Computed values

r²SCAN predicts that rhombohedral HfNb3C4 (R-3m, rhombohedral) has a mean linear thermal expansion coefficient at room temperature within the full quasi-harmonic approximation (r2SCAN) of 6.5 ppm/°C and a degree of cancellation of the positive thermal expansivity contribution by negative-γ phonon modes at room temperature (r2SCAN meta-GGA) of 0.00 %.
r²SCAN gives cubic Lu5Zr3Co16 (P-43m, cubic) a mean linear thermal expansion coefficient at room temperature within the full quasi-harmonic approximation (r2SCAN) of 15.0 ppm/°C and a degree of cancellation of the positive thermal expansivity contribution by negative-γ phonon modes at room temperature (r2SCAN meta-GGA) of 0.00 %.